First-principles data

formula, space group, case, theory, remark, result
NiIr2Cu, I-4m2, -, DFT-r2SCAN, -, mean atomic volume 13 Å^3/atom
La6NiAg2, P21/c, -, DFT-r2SCAN, -, ρλ product along the least favorable axis 40.4 ×10⁻¹⁶ Ω m²; degree of transport spin polarisation -4 %
marcasite-type iron diphosphide, -, "(1 1 0) facet, terminated by P over P and 2 Fe", DFT-r2SCAN, -, specific surface energy 2.1 J/m²
OsTe2, Pnnm, -, DFT-r2SCAN, -, average QTAIM atomic volume of Os 19.9 Å³; average QTAIM atomic volume of Te 24.9 Å³
WPdPt, Cmcm, +2.4% biaxial strain in the (100) plane, PET-MAD-S 1.6 (machine-learned potential), -, mean atomic volume 16 Å^3/atom
orthorhombic Cu2MnS4Zr, Fmm2, -, DFT-HSE06, -, mh* (harmonic average over directions) 1.449 m₀; largest on-site spin moment 4.443 μB
rhombohedral AsBiSe3, R3m, -, r2SCAN + SOC, "The undoped crystal's own electrons and holes change the coefficient by 10 μV/K or more up to 10¹⁹ per cm³ at 600 K and up to 10²⁰ at 900 K, and the second set's often at heavier doping and lower temperature too. Those values, of which some even have their sign reversed, hang on the gap, and on giving electrons and holes the same relaxation time. r2SCAN usually makes a gap too narrow. HSE06 gives these bands a gap of 0.46 eV", "Sa (undoped, 600 K) -92 μV/K; Sa (undoped, 900 K) -83 μV/K; Sc (undoped, 600 K) 166 μV/K; Sc (undoped, 900 K) 170 μV/K"
Y5Pd6, Cmmm, -, DFT-r2SCAN, -, unscreened Drude plasma frequency ħω_p 3.70 eV; lowest unscreened intraband plasma energy over electric-field directions 3.18 eV; position of the lowest plasmon resonance 10.79 eV; plasmonic figure of merit −ε′/ε″ at 633 nm 0.07; solar absorptance of an opaque sample 44 %; visible light transmittance of a 10 nm film 31 %
Cu2NiO3, C2/m, -, UppASD on a fit to orders in HSE06, -, AFM transition temperature T_N (as used in spin dynamics) 643 K; highest magnon frequency at 300 K 52.1 THz; line width Δν of the topmost magnon mode at 300 K 4.2 THz
tetragonal KLaNaNbO5, P4/nmm, "fluorine-on-oxygen substitution, crystallographic position 8j, x/a = 0.02, y/b = 0.02, z/c = 0.68", DD-RSH-CAM, further charges may be stable, (+1/0) charge transition level above the VBM 5.57 eV; (+1/0) charge transition level below the CBM 1.19 eV; (0/-1) charge transition level above the VBM 6.51 eV; (0/-1) charge transition level below the CBM 0.25 eV
monoclinic Cl3FrH2, C2/c, -, r2SCAN+rVV10 shifted to the HSE06 gap, -, photon energy at which the direct absorption coefficient reaches 1 μm⁻¹ 6.88 eV; computed absorption edge offset above Eg 0.31 eV; photon energy at which the direct absorption coefficient reaches 10 μm⁻¹ 7.56 eV; optical absorption coefficient for vertical transitions at a wavelength of 589 nm 0.00 per μm; ideal solar cell efficiency for a 0.5 μm thick absorber with direct absorption only 0.0 %
Fm-3m LaMg3(110) on R-3m B6P(10-11), -, -, r2SCAN+rVV10 with HSE06 band edges, this method failed a lab check: a barrier's change between two metals on one substrate, ΦBn 1.24 eV; ΦBp 1.97 eV